compound & space group & case & method & 50% quantile of the κL-weighted phonon frequency distribution [cm^-1] & 90% quantile of the κL-weighted phonon frequency distribution [cm^-1] \\
\hline
MgAlCrO4 & Imma & at 300 K & r2SCAN+U & 108 & 255 \\
calcium yttrium telluride (CaY2Te4) & Imma & at 600 K & r2SCAN+rVV10 & 37 & 102 \\
neodymium holmium sulfide (NdHo3S6) & P21/m & at 600 K & r2SCAN & 43 & 103 \\
silver gallium aluminum telluride (Ag2GaAlTe4) & I-4 & at 300 K & r2SCAN+rVV10 & 20 & 71 \\